Simulation summary

Zr4O5N2 (I4cm), electrons / r2SCAN + SOC / Seebeck coefficient at 300 K (doping 1e+18 per cm³) -472 μV/K / Seebeck coefficient at 300 K (doping 1e+19 per cm³) -277 μV/K / Seebeck coefficient at 300 K (doping 1e+20 per cm³) -108 μV/K / Seebeck coefficient at 300 K (doping 1e+21 per cm³) -24 μV/K
CaFe12B6 (R-3m) / r²SCAN / formation energy -0.1 eV per atom
β-Mo2N(100) grown on tetragonal WSi2(101) / r2SCAN+rVV10 / work of separation 3.14 J/m² / shortest distance across 2.38 Å / contact potential -1.16 eV
Cs2CrCl5·4H2O (C2/c) / r2SCAN+U / mean Bader basin volume (Cs) 38.9 Å³ / mean Bader basin volume (Cr) 8.2 Å³ / mean Bader basin volume (O) 17.0 Å³ / mean Bader basin volume (H) 2.0 Å³ / mean Bader basin volume (Cl) 34.7 Å³
Sc3PtAl3Ge2 (P-62m) / r²SCAN / reflectance (450 nm) 49 % / reflectance (550 nm) 52 % / reflectance (633 nm) 49 % / reflectance (650 nm) 49 %
Ca6Ga2O (P21/c), (010) surface, ending in Ca over Ca and Ga / r²SCAN / surface energy 0.5 J/m²
InAl2Sb3 (Cc) / r2SCAN + SOC (remark: The undoped crystal's own electrons and holes change the coefficient by 10 μV/K or more up to 10¹⁸ per cm³ at 900 K, and the second set's often at heavier doping and lower temperature too. Those values hang on the gap, and on giving electrons and holes the same relaxation time. r2SCAN usually makes a gap too narrow. HSE06 gives these bands a gap of 1.39 eV) / undoped Seebeck coefficient with scattering by density of states (600 K) 204 μV/K / undoped Seebeck coefficient with scattering by density of states (900 K) 200 μV/K
CH3Cl3Sn (Pnma) / HSE / theoretical band gap 5.1 eV
Cs2KRbAu2P2 (Pm), at p = 4 GPa / HSE / lowest optical phonon at the zone centre (negative if imaginary) 46.69 cm⁻¹
Sc3TiN4 (Cmmm) / r²SCAN / mean interband ε2 from 800 to 2500 nm 0.98
SnSTe (P63mc), ε_[1-100] = -1%, uniaxial / HSE06+D3(BJ) / lowest optical phonon at the zone centre (negative if imaginary) 30.87 cm⁻¹
La6Ti3S14 (P3) / r²SCAN / elastic constant (C11) 104 GPa / elastic constant (C12) 38.7 GPa / elastic constant (C13) 50.0 GPa / elastic constant (C33) 80.0 GPa / elastic constant (C44) 32.9 GPa / elastic constant (C14) 2.0 GPa
Fe5B6 (Cmmm) / r²SCAN / elastic constant (C11) 472 GPa / elastic constant (C12) 159 GPa / elastic constant (C13) 121 GPa / elastic constant (C22) 502 GPa / elastic constant (C23) 144 GPa / elastic constant (C33) 349 GPa
Ba4PtTi2O10 (Cmce), Ti vacancy, in the growth that favours it most / r2SCAN with HSE06 band edges / formation energy with Fermi level at valence band top (charge +1) 2.99 eV / formation energy with Fermi level at valence band top (charge -1) 4.67 eV / formation energy with Fermi level at valence band top (charge -3) 7.47 eV
Sc2Rh3Pt3 (Pmmm) / r²SCAN / bulk modulus 214 GPa
Bi2SbTe (R-3m) / r2SCAN+rVV10 / states at Fermi level with spin-orbit coupling 0.60 per eV per atom